Computed values

| crystal | symmetry | functional | remark | result |
|---|---|---|---|---|
| LaBiS | I4/mmm | r²SCAN+rVV10 | - | unit cell volume (12 atoms) 333.5 Å³; volume per atom 27.79 Å³ |
| Ge₆S₃Se₂Te | #123 | SevenNet-l3i5 (machine-learned potential) | - | volume of the conventional unit cell 269.0 Å³; number of atoms in the cell 12 |
| IrRh₂Co₄Ni | #139 | PBEsol | - | unit cell volume (16 atoms) 187.8 Å³ |
| Mg3Rh3Ge | R-3m | r2SCAN | - | unit-cell volume (hexagonal axes) 335.2 Å³; number of atoms in the cell 21 |
| rock-salt tin arsenide | - | PET-OMat-S (machine-learned potential) | - | cell volume 194.8 Å³; number of formula units Z 4 |
| Ti₅In₃ | #65 | HSE06 | - | volume of the unit cell (16 atoms) 296.3 Å³ |
| Sc₃Pd | #63 | r2SCAN | - | volume of the conventional unit cell (Z = 4) 350.6 Å³ |
| TbMn₆Sn₄Ge₂ | #191 | PBE | - | unit cell volume 215.9 Å³; number of formula units Z 1 |
| Ba₂AgO₃ | #71 | MACE-MPA-0 (machine-learned potential) | - | unit cell volume (Z = 2) 227.6 Å³ |
| Nb₃Fe₃Si₂ | #166 | r2SCAN | - | volume of the conventional unit cell (hexagonal axes) 1007 Å³; number of formula units Z 9 |
| Na₂La₂SeS₃ | #8 | r2SCAN | - | volume of the unit cell 420.9 Å³; number of atoms in the cell 16 |
| Sr₂LaAu₆ | #191 | r2SCAN | - | unit cell volume 224.7 Å³; number of atoms in the cell 9; volume per atom 24.97 Å³ |
| MgY₂ScC | #123 | PBEsol | - | volume of the conventional unit cell (5 atoms) 111.3 Å³ |
| Co2N | Pnnm | r2SCAN | - | unit cell volume 54.96 Å³; number of atoms in the cell 6; volume per atom 9.160 Å³ |
| Fe2AgAl3 | P4/mmm | HSE06 | doubtful | volume of the conventional unit cell 79.39 Å³; number of atoms in the cell 6 |
| Sc₄FeGa₃ | #123 | r2SCAN | - | cell volume 141.4 Å³; number of formula units Z 1 |
| NaLi₂BeAlS₄ | #12 | r²SCANh | - | cell volume V (36 atoms) 683.3 Å³ |
| Mn₄AsCl₅ | #65 | r²SCAN+U | - | cell volume V 439.2 Å³; number of atoms in the cell 20 |
| Sn₄HfS₄Se₆ | #156 | rev-vdW-DF2 | - | cell volume 371.5 Å³; number of atoms in the cell 15; volume per atom 24.77 Å³ |
| tetragonal chromium monoboride | #141 | revPBE | - | volume of the unit cell 134.8 Å³; number of atoms in the cell 16 |
| Co₂CrGe | #225 | r2SCAN | - | cell volume V (Z = 4) 184.0 Å³; volume per atom 11.50 Å³ |
| GeSc₂Te₄ | #119 | LDA | - | unit cell volume 383.9 Å³; number of atoms in the cell 14 |
| AgInSn2 | P-6m2 | LDA | - | cell volume V 198.8 Å³; number of formula units Z 2 |
| MgGa₂SiO₆ | #146 | r2SCAN | - | volume of the unit cell (hexagonal axes, 30 atoms) 275.0 Å³; volume per atom 9.166 Å³ |
| scandium aluminate | #62 | r2SCAN | - | conventional cell volume (Z = 4) 205.6 Å³ |
| Pt₂Pd₁₂CdAg | #139 | MACE-MPA-0 (machine-learned potential) | - | volume of the unit cell (32 atoms) 507.4 Å³ |
| WPd₃ | #69 | EAM (force field) | - | conventional cell volume (16 atoms) 251.8 Å³ |
| ScP₃O₈F₂ | #1 | r2SCAN | - | unit cell volume 235.6 Å³; number of atoms in the cell 14; volume per atom 16.83 Å³ |
| MgSnSe₂ | #164 | HSE06 | - | volume of the unit cell (4 atoms) 97.01 Å³ |
| TlPb | P63/mmc | LDA | - | unit cell volume 112.6 Å³; number of atoms in the cell 4; volume per atom 28.15 Å³ |
| SnS | P4/nmm | r²SCAN+rVV10 | - | unit-cell volume 101.3 Å³; number of atoms in the cell 4; volume per atom 25.32 Å³ |
| HfTiSe₄ | #4 | PBEsol | - | cell volume V (12 atoms) 254.1 Å³ |